LDA gives ordered Mg0.5Zn0.5 (space group Cmcm, #63) a unit cell volume (8 atoms) of 134.8 Å³. MACE-MPA-0 (machine-learned potential) predicts that BaCuSn2 (space group R-3m) has a unit cell volume (hexagonal axes) of 344.7 Å³ and a number of atoms in the cell of 12. PBEsol gives rock-salt zinc telluride (space group Fm-3m, #225) a unit cell volume of 181.5 Å³ and a number of atoms in the cell of 8. LDA gives NaAg intermetallic (space group Fd-3m, #227) a unit cell volume (16 atoms) of 304.3 Å³. r2SCAN predicts that HfTa16B4C15 (space group P-3m1) has a unit cell volume (Z = 1) of 389.9 Å³. r²SCAN+SOC gives hafnium tantalum niobium nitride (HfTa2Nb3N6) (space group P-6m2, #187) a unit cell volume of 129.2 Å³, a number of atoms in the cell of 12 and a volume per atom of 10.77 Å³. r2SCAN predicts that La2MgNi4Ga3 (space group P-4m2) has a unit cell volume of 178.3 Å³, a number of atoms in the cell of 10 and a volume per atom of 17.83 Å³. PBEsol gives tantalum niobium molybdenum phosphide (TaNbMoP3) (space group Cm, #8) a unit cell volume (12 atoms) of 180.6 Å³.